DFT results

compound	space group	system	functional	remark	result
M-LiTa3O8(010)/hexagonal AlN(10-10) heterostructure	-	-	r2SCAN+rVV10 with HSE06 band edges	-	band offset VBM(LiTa3O8) − VBM(AlN) -2.26 eV; band offset CBM(LiTa3O8) − CBM(AlN) -3.00 eV
In2Ga3BP6	Pmm2	-	PET-OMat-S (machine-learned potential)	-	minimum optical phonon frequency ω_min at the Γ point (imaginary modes negative) 50.44 1/cm; isotropic average of the lattice thermal conductivity tensor at 300 K 12.20 W/m-K; isotopically pure lattice thermal conductivity κ_pure at 300 K, averaged over x, y and z 12.44 W/m-K
ZnSe	R3m	-	r2SCAN meta-GGA	signs depend on the cell's orientation	electronic part of the linear electro-optic coefficient r33 -2.48 pm/V; electronic part of the linear electro-optic coefficient r13 1.10 pm/V; electronic part of the linear electro-optic coefficient r51 1.09 pm/V; electronic part of the linear electro-optic coefficient r22 -0.62 pm/V
Ba2NiRhGa6	R-3m	-	r2SCAN meta-GGA	-	Ni NQCC (absolute value) 9.58 MHz; highest nuclear quadrupole resonance frequency of nickel 4.79 MHz; V_zz(Rh) -0.33 ×10²¹ V/m²; η_Q(Rh) 0.00; V_zz(Ga) -10.6 ×10²¹ V/m²; η_Q(Ga) 0.20
Ba3GeSe5	Pnma	-	r2SCAN+rVV10	-	a-axis hole mass m_h,a 0.46 m_0; m_h* along c 2.3 m_0; hole mass along the b-axis 4.8 m_0
BaCaGe	Pnma	at a temperature of 600 K	r2SCAN meta-GGA	-	κ_L,a 0.64 W/m-K; b-direction phonon thermal conductivity k_ph 0.77 W/m-K; lattice thermal conductivity along the c axis 0.70 W/m-K
CaPt5Ge2	Immm	-	r2SCAN meta-GGA	-	occupation n_5d per Pt atom 9.0; occupied Pt 5d band center relative to the Fermi level -3.63 eV; occupation n_4s per Ge atom 1.5; occupied Ge 4s band center relative to the Fermi level -9.74 eV; occupation n_4p per Ge atom 2.9; occupied Ge 4p band center relative to the Fermi level -4.81 eV
BaLa3(BO3)4	R32	-	r2SCAN meta-GGA	-	V_zz(Ba) -6.22 ×10²¹ V/m²; η_Q(Ba) 0.00; Ba NQCC (absolute value) 35.5 MHz; highest nuclear quadrupole resonance frequency of barium 17.7 MHz; V_zz(La) -9.75 ×10²¹ V/m²; η_Q(La) 0.17
MgMnGa4Se8	P-4	-	r2SCAN+rVV10 shifted to the HSE06 gap	-	long-wavelength refractive index 2.48; electronic part of the relative permittivity (ε_el) 6.17; n(589 nm) 2.65; double refraction at long wavelengths 0.002; double refraction for 589 nm light 0.004; Abbe no. 11
La6NiZn5	Immm	-	r2SCAN meta-GGA	-	V_zz(Ni) -1.96 ×10²¹ V/m²; η_Q(Ni) 0.56; Ni NQCC (absolute value) 7.67 MHz; highest nuclear quadrupole resonance frequency of nickel 4.03 MHz
Ruddlesden-Popper Sr2HfO4	-	La_Sr	r2SCAN with HSE06 band edges	further charges may be stable; The perfect crystal gains by a distortion that a defect or a carrier set off in another calculation, so it is probably unstable at 0 K, and these numbers are for the undistorted form	unpaired-spin count for q = +1 0.00; unpaired-spin count for q = 0 1
InAl3N4	Amm2	-1.5% biaxial strain in the (001) plane	GGA-PBEsol	-	minimum optical phonon frequency ω_min at the Γ point (imaginary modes negative) 123.1 1/cm; isotropic average of the lattice thermal conductivity tensor at 300 K 86.34 W/m-K; isotopically pure lattice thermal conductivity κ_pure at 300 K, averaged over x, y and z 86.86 W/m-K